InGa4AlNP5 [Cm] by PET-OMat-S (machine-learned potential) → unit cell volume 479.0 Å³, number of formula units Z 2, volume per atom 19.96 Å³